DFT results

Formula	Space group	Case	Method	Remark	Result
Au7 Ca3 Si4	C2/m, #12	-	DFT-r2SCAN	-	absorptive part of the interband relative permittivity at 0.5 eV 50; absorptive part of the interband relative permittivity at 0.75 eV 32; absorptive part of the interband relative permittivity at 1 eV 27; absorptive part of the interband relative permittivity at 1.25 eV 23; absorptive part of the interband relative permittivity at 1.5 eV 18; absorptive part of the interband relative permittivity at 2 eV 19
orthorhombic CaZrO3	-	Zr vacancy (V_{Zr}), in the growth limit that most favours this defect	r2SCAN with HSE06 band edges	-	charge-state +3 formation energy (E_F at the VB maximum) 2.97 eV; charge-state +1 formation energy (E_F at the VB maximum) 5.62 eV; charge-state 0 formation energy (E_F at the VB maximum) 7.06 eV; charge-state -1 formation energy (E_F at the VB maximum) 8.97 eV; charge-state -2 formation energy (E_F at the VB maximum) 10.82 eV
Ca1 Cr1 F5	C2/c, #15	neutral Ca vacancy (V_{Ca}), Ca-rich regime	r2SCAN+U	-	total magnetic moment change ΔM 0.0 μ_B
As2 Cl6 O2	P2_1/c, #14	-	r2SCAN+rVV10	-	electric field gradient (EFG) V_zz at arsenic nuclei -5.91 ×10²¹ V/m²; EFG asymmetry parameter η at the As site 0.15; magnitude of C_Q(As) 44.5 MHz; highest NQR transition frequency for As 22.3 MHz; electric field gradient (EFG) V_zz at oxygen nuclei 13.3 ×10²¹ V/m²; EFG asymmetry parameter η at the O site 0.57
Ti3 W2 Zn1(1 1 0) surface	P4/mmm, #123	d_slab = 9.0 Å	DFT-HSE06	-	WF 4.8 eV
Hf1 S4 Sr2	Pbam, #55	uniaxial strain ε = -0.5% along [010]	DFT-r2SCAN	-	min. optical phonon freq. at Γ (imag. as negative) 18.00 cm-1; relative permittivity ε_r (electronic contribution, averaged over directions) 5.397; directionally averaged long-wavelength refractive index 2.323
hetaerolite (ZnMn2O4)	-	-	RPBE	in its own antiferromagnetic order	magnetization M 0.0 μB per atom
RbBePuSe3	P21/m	-	r2SCAN+rVV10	-	plutonium site moment 4.81 μ_B
As1 S1 Si1	P-1, #2	uniaxial strain ε = +1.2% along [100]	r2SCAN+D3(BJ)	-	mean atomic volume 23 Å^3/atom
PbHfO4	P21212	-	DFT-HSE06	-	computed E_gap 2.9 eV
Zr10CuSn7	P-31m	-	DFT-r2SCAN	-	electric field gradient (EFG) V_zz at copper nuclei -0.57 ×10²¹ V/m²; EFG asymmetry parameter η at the Cu site 0.00; magnitude of C_Q(Cu) 3.01 MHz; highest NQR transition frequency for Cu 1.51 MHz
Li2 Te3 U1	C2/m, #12	-	r2SCAN+rVV10	-	saturation magnetisation μ_0M_s 0.14 T; spin polarization at E_F 100 %
O6 Sb1 Sc1 Ti1	P-31c, #163	600 K	DFT-r2SCAN	-	lattice thermal conductivity κ_L 3.6 W/mK; lattice thermal conductivity without isotope scattering 3.6 W/mK; phonon thermal conductivity κ_ph in grains of size 100 nm 3.0 W/mK; lattice heat diffusivity 1.1 mm²/s; C_V 3.33 MJ/(m³ K); heat-capacity-weighted anharmonic linewidth (% of frequency) 4.6
C11H11IN2O2	P-1, #2	-	r2SCAN+rVV10	-	effective mass m_n* for electrons 15° away from the a axis 3.4 m_0; effective mass m_n* for electrons 12° away from [01−1] 6.5 m_0; effective mass m_n* for electrons 18° away from [1−1−1] 29 m_0
Cl1 Te2 Tl1 U1	P2_1/m, #11	-	r2SCAN+rVV10	-	formation energy from the elements -1.1 eV atom⁻¹
FrBa2Co2F9	R3m	-	r2SCAN+U	-	formation energy from the elements -3.2 eV atom⁻¹
Cs3TaNb2O6F6	Pc	-	DFT-r2SCAN	-	mean atomic volume 17 Å^3/atom
WCo	Pmma	+1.5% biaxial strain in the (001) plane	PET-MAD-S 1.6 (machine-learned potential)	without LO-TO splitting	ω_max(Γ) 273 cm-1
Mo1 Te2	P-6m2, #187	electron trapped by its own lattice distortion	r2SCAN+rVV10	no self-trapped carrier was found	E_ST 0.00 eV
Ba2 Fe3 Ga1 O8	P3, #143	-	revTPSS	not the ground state; doubtful: it includes the strain energy of another functional's geometry	formation energy from the elements -1.7 eV atom⁻¹
PbC12N4H10Cl2	P-1, #2	-	r2SCAN and r2SCAN+rVV10	-	static dielectric constant ε_0 6
Ge1 Pb2 S2 Se1	I4/mmm, #139	-	PET-MAD-S 1.6 (machine-learned potential)	-	C44 12.19 GPa; isotropic Poisson ratio (VRH) 0.299; longitudinal wave speed c_L in a polycrystal 3.632 km/s; v_t (polycrystal) 1.944 km/s; Debye temperature from elastic constants 219.7 K
As1 Ca4 O1 P1	I4mm, #107	electrons as charge carriers	r2SCAN + spin-orbit coupling	-	thermopower S with 1e+18 carriers/cm³ at 900 K -522 uV/K; thermopower S with 1e+19 carriers/cm³ at 900 K -326 uV/K; thermopower S with 1e+20 carriers/cm³ at 900 K -150 uV/K
ordered CsPbBr0.5Cl2.5	Amm2, #38	-	r2SCAN+rVV10 shifted to the HSE06 gap	-	index of refraction for a-polarized light (589 nm) 2.04; RI at 589 nm (along b) 2.06; refractive index along the c axis at 589 nm 1.98